Calculated properties

PET-OMAD-S+D3(BJ) (machine-learned potential) gives a sheet of As2Se3 (C2/m) (2 layers) a cleavage energy of 0.84 J/m2. rev-vdW-DF2 gives a nanosheet of 2H-tungsten disulphide (1-layer slab) a cleavage energy of 0.37 J/m2. rev-vdW-DF2 gives a nanosheet of monoclinic iron phosphorus trisulfide (C2/m) (2-layer-thick film) a cleavage energy of 0.33 J/m2. DFT-LDA gives a nanosheet of rhombohedral C1 Ge1 Pb1 Te1 (R3m) (2-layer-thick film) a cleavage energy of 0.42 J/m2. PBE+D3(BJ) gives a nanosheet of trigonal Cl1 Hf1 Sb1 (P3m1) (3-layer-thick film) a cleavage energy of 0.43 J/m2. PBE+D3(BJ) predicts that a nanosheet of monoclinic Bi2 S2 Sb2 Se3 Te1 (Pm) (1-layer slab) has a cleavage energy of 0.40 J/m2. r2SCAN+D3(BJ) gives a nanosheet of monoclinic indium(III) bromide (C2/m) (1-layer slab) a cleavage energy of 0.18 J/m2. PET-MAD-S 1.6+D3(BJ) (machine-learned potential) predicts that a nanosheet of 2H-WSSe (4-layer-thick film) has a cleavage energy of 0.53 J/m2. PET-OMat-S+D3(BJ) (machine-learned potential) predicts that a sheet of BiSb3SeTe5 (Cm) (1 layer) has a cleavage energy of 0.39 J/m2. r²SCAN predicts that a nanosheet of tetragonal Cu1 O2 Sn1 (P4mm) (2-layer-thick film) (remark: doubtful: it includes the strain energy of another functional's geometry) has a cleavage energy of 0.01 J/m2. PET-MAD-S 1.6+D3(BJ) (machine-learned potential) gives a nanosheet of trigonal Mo1 Se1 Te1 (P-3m1) (1-layer slab) a cleavage energy of 0.43 J/m2. rVV10 predicts that a nanosheet of orthorhombic stannous oxide (Pmn21) (1-layer slab) has a cleavage energy of 0.40 J/m2. rev-vdW-DF2 predicts that a nanosheet of orthorhombic indium(I) bromide (Cmcm) (2-layer-thick film) has a cleavage energy of 0.33 J/m2. SevenNet-0+D3(BJ) (machine-learned potential) gives a sheet of Sb2S3 (Pnma) (1 layer) a cleavage energy of 0.52 J/m2. PBE+D3(BJ) gives a nanosheet of rhombohedral Ga1 In1 Se2 (R3m) (3-layer-thick film) a cleavage energy of 0.33 J/m2. non-SCC DFTB+LJ (tight binding) gives a nanosheet of orthorhombic boron nitride (Fmm2) (2-layer-thick film) (remark: doubtful: it includes the strain energy of another functional's geometry) a cleavage energy of 0.62 J/m2. PET-OMAD-S+D3(BJ) (machine-learned potential) predicts that a nanosheet of Td-tantalum iridium telluride (1-layer slab) has a cleavage energy of 0.97 J/m2. PBE+D3(BJ) gives a nanosheet of orthorhombic S3 Te1 W2 (Pmn21) (2-layer-thick film) a cleavage energy of 0.65 J/m2. PET-OMAD-S+D3(BJ) (machine-learned potential) gives a nanosheet of trigonal Hf1 Se8 Zr3 (P-3m1) (3-layer-thick film) a cleavage energy of 0.79 J/m2. PBE+D3(BJ) gives a sheet of Sb2Se2Te (R3m) (3 layers) a cleavage energy of 0.49 J/m2. r2SCAN+D3(BJ) gives a nanosheet of monoclinic Hf1 S1 Se1 (P2/m) (2-layer-thick film) a cleavage energy of 0.34 J/m2. rev-vdW-DF2 predicts that a nanosheet of orthorhombic aluminum oxide chloride (Pmmn) (1-layer slab) has a cleavage energy of 0.22 J/m2. rev-vdW-DF2 gives a sheet of GeC (Imm2) (2 layers) (remark: doubtful) a cleavage energy of 0.21 J/m2. PBE+D3(BJ) predicts that a nanosheet of trigonal vanadium diselenide (P-3m1) (2-layer-thick film) (remark: not the ground state) has a cleavage energy of 0.62 J/m2.